First-principles data

[r2SCAN+rVV10 with HSE06 band edges] BeSiN₂ (010) [Pna2₁]/CaIr₂P₂ (10-10) [P3₂21] interface: VBO (BeSiN₂ − CaIr₂P₂) = -2.08 eV, CBO (BeSiN₂ − CaIr₂P₂) = 3.75 eV
[r2SCAN+rVV10 with HSE06 band edges] CaZrO₃ (100) [Pnma]/SnO₂ (100) [P4₂/mnm] interface, fit 2: VBO (CaZrO₃ − SnO₂) = -0.0121 eV, CBO (CaZrO₃ − SnO₂) = 2.77 eV
[r2SCAN+rVV10 with HSE06 band edges] SrZn₂As₂ (0001) [P-3m1]/InSe (0001) [P6₃/mmc] interface: VBO (SrZn₂As₂ − InSe) = 1.28 eV, CBO (SrZn₂As₂ − InSe) = 1.24 eV
[r2SCAN+rVV10 with HSE06 band edges] ScAlN₂ (100) [Pmc2₁] [wurtzite (11-20)]/ScAl₃N₄ (010) [Cm] [wurtzite (11-20)] interface: VBO (ScAlN₂ − ScAl₃N₄) = 0.24 eV, CBO (ScAlN₂ − ScAl₃N₄) = -0.59 eV
[r2SCAN+rVV10] F-43m CuBr(110) on Fd-3m Ge(110), fit 2 (remark: this method missed its lab check): VBO (CuBr − Ge) = -0.01 eV, CBO (CuBr − Ge) = 0.49 eV; vs measured: the interface of Ge with CuBr: valence band offset 0.7 eV (Ge's edge is the higher, photoemission), conduction band offset 1.6 eV (CuBr's edge is the higher, photoemission)
[r2SCAN+rVV10 with HSE06 band edges] PbS (100) [Fm-3m]/Ba₂ZrO₄ (001) [I4/mmm] interface: VBO (PbS − Ba₂ZrO₄) = 2.60 eV, CBO (PbS − Ba₂ZrO₄) = -1.57 eV
[r2SCAN+rVV10 with HSE06 band edges] P4mm BaTiO3(110) on Fm-3m PbS(100), fit 2: VBO (BaTiO₃ − PbS) = -3.09 eV, CBO (BaTiO₃ − PbS) = -0.248 eV
[r2SCAN+rVV10 with HSE06 band edges] NaI (100) [Fm-3m]/Ca₂AsI (10-14) [R-3m] interface: VBO (NaI − Ca₂AsI) = -2.18 eV, CBO (NaI − Ca₂AsI) = 0.188 eV